Computed values

LaGeBO5 in P31 was studied in DFT-r2SCAN, where its average linear thermal expansion coefficient at 1000 K equals 6.1 ppm/°C and its average linear thermal expansion coefficient at 1300 K equals 6.2 ppm/°C.